Computed values

| Crystal | Space group | Theory | Cell volume [Å³] | Number of formula units Z | Volume per atom [Å³] |
|---|---|---|---|---|---|
| Al4NP3 | P-43m | PET-OMAD-S (machine-learned potential) | 139.1 | 1 | 17.39 |